{"formula": "HP2-SiS2", "case": "N_S defect, 4e Wyckoff site, (x, y, z) = (0.41, 0.14, 0.58)", "xc": "r²SCAN with HSE06 band edges", "0–0 transition energy for electron capture starting from charge state 0 [eV]": 2.57, "lattice relaxation energy for electron capture by the 0 charge state [eV]": 0.63, "average vibrational quantum for electron capture by a centre of charge 0 [meV]": 59, "lower bound on the Huang–Rhys factor S for electron capture in charge state 0": 10.7, "classical barrier for electron capture by multiphonon emission at a center of charge 0 [eV]": 1.49, "emission peak energy for radiative electron capture in charge state 0 [eV]": 1.94}
{"formula": "ZnP4", "sg": "P41212, No. 92", "case": "Se_P defect, crystallographic site 8b, atomic coordinates (0.01, 0.9, 0.13)", "xc": "r²SCAN with HSE06 band edges", "remark": "further charges may be stable", "zero-phonon energy for hole capture at a centre of charge -1 [eV]": 1.05, "relaxation energy for hole capture in charge state -1 [eV]": 0.40, "mean energy of the phonons coupled to hole capture by a centre of charge -1 [meV]": 23, "lower bound on the Huang–Rhys factor S for hole capture in charge state -1": 16.9, "classical hole capture barrier (q = -1) [eV]": 0.27, "vertical emission energy for radiative hole capture by the -1 state [eV]": 0.65}
{"formula": "m-HfO2", "case": "Er_Hf defect", "xc": "r²SCAN with HSE06 band edges", "0–0 transition energy for electron capture starting from charge state 0 [eV]": 4.92, "lattice relaxation energy for electron capture by the 0 charge state [eV]": 1.06, "average vibrational quantum for electron capture by a centre of charge 0 [meV]": 48, "lower bound on the Huang–Rhys factor S for electron capture in charge state 0": 22.0, "classical barrier for electron capture by multiphonon emission at a center of charge 0 [eV]": 3.49, "emission peak energy for radiative electron capture in charge state 0 [eV]": 3.85}
{"formula": "Ca6GaN5", "sg": "P63/mcm", "case": "Ca vacancy", "xc": "r²SCAN with HSE06 band edges", "remark": "further charges may be stable", "0–0 transition energy for electron capture starting from charge state +3 [eV]": 1.03, "lattice relaxation energy for electron capture by the +3 charge state [eV]": 0.55, "average vibrational quantum for electron capture by a centre of charge +3 [meV]": 49, "lower bound on the Huang–Rhys factor S for electron capture in charge state +3": 11.2, "classical barrier for electron capture by multiphonon emission at a center of charge +3 [eV]": 0.10, "emission peak energy for radiative electron capture in charge state +3 [eV]": 0.47}
{"formula": "SrTiO3", "sg": "R-3c, No. 167", "case": "N_O defect", "xc": "r²SCAN with HSE06 band edges", "remark": "further charges may be stable; By its imaginary polar vibration the perfect crystal would distort at 0 K, and these numbers are for the undistorted form", "0–0 transition energy for electron capture starting from charge state 0 [eV]": 2.00}
{"formula": "CaGaO(BO3)", "sg": "Ccc2, No. 37", "case": "Ga_Ca defect", "xc": "r²SCAN with HSE06 band edges", "zero-phonon energy for hole capture at a centre of charge -1 [eV]": 3.85, "relaxation energy for hole capture in charge state -1 [eV]": 1.57, "mean energy of the phonons coupled to hole capture by a centre of charge -1 [meV]": 52, "classical hole capture barrier (q = -1) [eV]": 0.83, "vertical emission energy for radiative hole capture by the -1 state [eV]": 2.28, "300 K emission peak width (FWHM) for capture of a VBM hole by the -1 charge state [eV]": 0.77}
{"formula": "YF3", "sg": "P63/m, No. 176", "case": "Mg_Y defect", "xc": "r²SCAN with HSE06 band edges", "0–0 transition energy for electron capture starting from charge state 0 [eV]": 7.52, "lattice relaxation energy for electron capture by the 0 charge state [eV]": 2.99, "average vibrational quantum for electron capture by a centre of charge 0 [meV]": 51, "lower bound on the Huang–Rhys factor S for electron capture in charge state 0": 58.0, "classical barrier for electron capture by multiphonon emission at a center of charge 0 [eV]": 1.72, "emission peak energy for radiative electron capture in charge state 0 [eV]": 4.53}
{"formula": "epsilon-MoO3", "case": "Cu_i defect", "xc": "r²SCAN+rVV10 with HSE06 band edges", "remark": "further charges may be stable", "zero-phonon energy for hole capture at a centre of charge +1 [eV]": 1.77, "relaxation energy for hole capture in charge state +1 [eV]": 0.81, "vertical emission energy for radiative hole capture by the +1 state [eV]": 0.95, "300 K emission peak width (FWHM) for capture of a VBM hole by the +1 charge state [eV]": 0.57}
{"formula": "alpha-FeP4", "case": "N_P defect, 4e Wyckoff site, (x, y, z) = (0.35, 0.11, 0.15)", "xc": "r²SCAN with HSE06 band edges", "0–0 transition energy for electron capture starting from charge state +1 [eV]": 1.46, "lattice relaxation energy for electron capture by the +1 charge state [eV]": 0.40, "average vibrational quantum for electron capture by a centre of charge +1 [meV]": 37, "lower bound on the Huang–Rhys factor S for electron capture in charge state +1": 10.7, "classical barrier for electron capture by multiphonon emission at a center of charge +1 [eV]": 0.70, "emission peak energy for radiative electron capture in charge state +1 [eV]": 1.06}
{"formula": "ZnAlON", "sg": "Pmc21", "case": "Al vacancy", "xc": "r²SCAN with HSE06 band edges", "remark": "further charges may be stable", "zero-phonon energy for hole capture at a centre of charge -2 [eV]": 1.98, "relaxation energy for hole capture in charge state -2 [eV]": 0.64, "mean energy of the phonons coupled to hole capture by a centre of charge -2 [meV]": 59, "lower bound on the Huang–Rhys factor S for hole capture in charge state -2": 10.9, "classical hole capture barrier (q = -2) [eV]": 0.70, "vertical emission energy for radiative hole capture by the -2 state [eV]": 1.34}
{"formula": "B-Ta2O5", "sg": "C2/c", "case": "interstitial Ru", "xc": "r²SCAN with HSE06 band edges", "remark": "further charges may be stable", "0–0 transition energy for electron capture starting from charge state +3 [eV]": 2.54, "lattice relaxation energy for electron capture by the +3 charge state [eV]": 0.81, "average vibrational quantum for electron capture by a centre of charge +3 [meV]": 64, "lower bound on the Huang–Rhys factor S for electron capture in charge state +3": 12.6, "classical barrier for electron capture by multiphonon emission at a center of charge +3 [eV]": 0.92, "emission peak energy for radiative electron capture in charge state +3 [eV]": 1.73}
{"formula": "Mg2SiSe4", "sg": "Pnma", "case": "interstitial Se", "xc": "r²SCAN with HSE06 band edges", "zero-phonon energy for hole capture at a centre of charge -2 [eV]": 2.20, "relaxation energy for hole capture in charge state -2 [eV]": 0.67, "mean energy of the phonons coupled to hole capture by a centre of charge -2 [meV]": 21, "classical hole capture barrier (q = -2) [eV]": 0.89, "vertical emission energy for radiative hole capture by the -2 state [eV]": 1.54, "300 K emission peak width (FWHM) for capture of a VBM hole by the -2 charge state [eV]": 0.45}
{"formula": "SrGeO3", "sg": "P-1, No. 2", "case": "Al_Ge defect, Wyckoff 2i, at 0.24 0.2 0.86 in direct coordinates", "xc": "r²SCAN with HSE06 band edges", "0–0 transition energy for electron capture starting from charge state 0 [eV]": 3.72, "lattice relaxation energy for electron capture by the 0 charge state [eV]": 1.37, "average vibrational quantum for electron capture by a centre of charge 0 [meV]": 54, "lower bound on the Huang–Rhys factor S for electron capture in charge state 0": 25.2, "classical barrier for electron capture by multiphonon emission at a center of charge 0 [eV]": 1.01, "emission peak energy for radiative electron capture in charge state 0 [eV]": 2.35}
{"formula": "β-Cs2I4O11", "case": "K_Cs defect, 4e Wyckoff site, (x, y, z) = (0.37, 0.25, 0.43)", "xc": "r²SCAN with HSE06 band edges", "zero-phonon energy for hole capture at a centre of charge -2 [eV]": 2.71, "relaxation energy for hole capture in charge state -2 [eV]": 1.14, "mean energy of the phonons coupled to hole capture by a centre of charge -2 [meV]": 39, "classical hole capture barrier (q = -2) [eV]": 0.54, "vertical emission energy for radiative hole capture by the -2 state [eV]": 1.57, "300 K emission peak width (FWHM) for capture of a VBM hole by the -2 charge state [eV]": 0.62}
{"formula": "MgBeS2", "sg": "I-42d, No. 122", "case": "V_Be defect", "xc": "r²SCAN with HSE06 band edges", "remark": "further charges may be stable", "0–0 transition energy for electron capture starting from charge state -1 [eV]": 1.96, "lattice relaxation energy for electron capture by the -1 charge state [eV]": 0.51, "average vibrational quantum for electron capture by a centre of charge -1 [meV]": 46, "lower bound on the Huang–Rhys factor S for electron capture in charge state -1": 11.1, "classical barrier for electron capture by multiphonon emission at a center of charge -1 [eV]": 1.02, "emission peak energy for radiative electron capture in charge state -1 [eV]": 1.45}
{"formula": "rhombohedral BiI3", "sg": "R-3, No. 148", "case": "Se_I defect", "xc": "r²SCAN+rVV10 with HSE06 band edges", "0–0 transition energy for electron capture starting from charge state 0 [eV]": 2.06, "lattice relaxation energy for electron capture by the 0 charge state [eV]": 0.59, "average vibrational quantum for electron capture by a centre of charge 0 [meV]": 14, "lower bound on the Huang–Rhys factor S for electron capture in charge state 0": 40.8, "classical barrier for electron capture by multiphonon emission at a center of charge 0 [eV]": 0.92, "emission peak energy for radiative electron capture in charge state 0 [eV]": 1.48}
{"formula": "kesterite Cu2ZnGeS4", "case": "Ge_Zn defect", "xc": "r²SCAN with HSE06 band edges", "remark": "further charges may be stable", "0–0 transition energy for electron capture starting from charge state +1 [eV]": 0.98, "lattice relaxation energy for electron capture by the +1 charge state [eV]": 0.30, "average vibrational quantum for electron capture by a centre of charge +1 [meV]": 35, "lower bound on the Huang–Rhys factor S for electron capture in charge state +1": 8.6, "classical barrier for electron capture by multiphonon emission at a center of charge +1 [eV]": 0.38, "emission peak energy for radiative electron capture in charge state +1 [eV]": 0.68}
{"formula": "Ag2HgSiS4", "sg": "I-42m, No. 121", "case": "V_Hg defect", "xc": "r²SCAN with HSE06 band edges", "0–0 transition energy for electron capture starting from charge state 0 [eV]": 1.03, "lattice relaxation energy for electron capture by the 0 charge state [eV]": 1.98, "average vibrational quantum for electron capture by a centre of charge 0 [meV]": 12, "lower bound on the Huang–Rhys factor S for electron capture in charge state 0": 164.2, "classical barrier for electron capture by multiphonon emission at a center of charge 0 [eV]": 0.11}
{"formula": "zircon-type ScVO4", "sg": "I41/amd, No. 141", "case": "vanadium on the scandium site", "xc": "HSE", "remark": "further charges may be stable", "0–0 transition energy for electron capture starting from charge state +1 [eV]": 2.35, "lattice relaxation energy for electron capture by the +1 charge state [eV]": 0.87, "average vibrational quantum for electron capture by a centre of charge +1 [meV]": 93, "classical barrier for electron capture by multiphonon emission at a center of charge +1 [eV]": 0.62, "emission peak energy for radiative electron capture in charge state +1 [eV]": 1.47, "luminescence band width at 300 K for capture of an electron by the defect with charge +1 [eV]": 0.69}
{"formula": "Ruddlesden-Popper Ba2ZrO4", "sg": "I4/mmm", "case": "Zr on Ba's site", "xc": "r²SCAN with HSE06 band edges", "remark": "further charges may be stable", "zero-phonon energy for hole capture at a centre of charge +1 [eV]": 4.26, "relaxation energy for hole capture in charge state +1 [eV]": 1.78, "mean energy of the phonons coupled to hole capture by a centre of charge +1 [meV]": 36, "classical hole capture barrier (q = +1) [eV]": 0.87, "vertical emission energy for radiative hole capture by the +1 state [eV]": 2.48, "300 K emission peak width (FWHM) for capture of a VBM hole by the +1 charge state [eV]": 0.77}
{"formula": "RbH2I3O9", "sg": "P1, No. 1", "case": "H_i defect", "xc": "r²SCAN with HSE06 band edges", "0–0 transition energy for electron capture starting from charge state 0 [eV]": 2.61, "lattice relaxation energy for electron capture by the 0 charge state [eV]": 1.89}
{"formula": "β-Ge3N4", "sg": "P63/m", "case": "N on Ge's site", "xc": "r²SCAN with HSE06 band edges", "zero-phonon energy for hole capture at a centre of charge -1 [eV]": 1.90, "relaxation energy for hole capture in charge state -1 [eV]": 0.82, "mean energy of the phonons coupled to hole capture by a centre of charge -1 [meV]": 54, "lower bound on the Huang–Rhys factor S for hole capture in charge state -1": 15.1, "classical hole capture barrier (q = -1) [eV]": 0.35, "vertical emission energy for radiative hole capture by the -1 state [eV]": 1.08}
{"formula": "alpha-SnSe", "sg": "Pnma", "case": "Sn on Se's site", "xc": "r²SCAN+rVV10 with HSE06 band edges", "zero-phonon energy for hole capture at a centre of charge -1 [eV]": 0.53, "relaxation energy for hole capture in charge state -1 [eV]": 0.15, "mean energy of the phonons coupled to hole capture by a centre of charge -1 [meV]": 13, "vertical emission energy for radiative hole capture by the -1 state [eV]": 0.39}
{"formula": "MgGeN2", "sg": "I-42d, No. 122", "case": "V_N defect", "xc": "r²SCAN with HSE06 band edges", "zero-phonon energy for hole capture at a centre of charge 0 [eV]": 2.71, "relaxation energy for hole capture in charge state 0 [eV]": 0.65, "mean energy of the phonons coupled to hole capture by a centre of charge 0 [meV]": 60, "lower bound on the Huang–Rhys factor S for hole capture in charge state 0": 10.8, "classical hole capture barrier (q = 0) [eV]": 1.64, "vertical emission energy for radiative hole capture by the 0 state [eV]": 2.06}